Calculated properties

Task: estimate the HSE result for BaTe3 in P-421m.
Answer: HSE06 minimum same-k energy spacing from the lowest conduction band to the next near the conduction band minimum (up to 5 eV) 0.24 eV